First-principles data

evGW0 gives Hg2CdS3 (space group #9) a calculated bandgap energy of 0.92 eV. r2SCAN meta-GGA predicts that CaY5Pd6 (space group #71) has a free-carrier plasma energy without interband screening of 5.28 eV, a minimum Drude plasma frequency over polarization directions of 4.93 eV, an energy of the lowest plasmon mode of 10.20 eV, a plasmonic quality factor −ε1/ε2 at 633 nm of 0.88, a solar absorptance of an opaque sample of 38 % and a visible light transmittance of a 10 nm film of 50 %.